Simulation summary

compound; symmetry; functional; result
Sr3CaRu2H12; P-4m2; r²SCAN; formation energy from the elements -0.7 eV atom⁻¹
CaIr2P2(10-10) with a Cu15Si4(100) overlayer; -; r2SCAN+rVV10; "shortest nearest-neighbor distance across the interface 2.25 angstrom; dipole-induced potential shift at the interface 1.24 eV"
Cu7Al; Fm-3m; r2SCAN, with independent particles; "imaginary refractive index k of the film at 365 nm 2.28; thin-film refractive index (n) at λ = 365 nm 1.89"
Ba2GaSnN; P21/m; r2SCAN+rVV10; "real part of the dielectric constant at a wavelength of 633 nm 6.4; imaginary part of the dielectric function at 633 nm 9.0"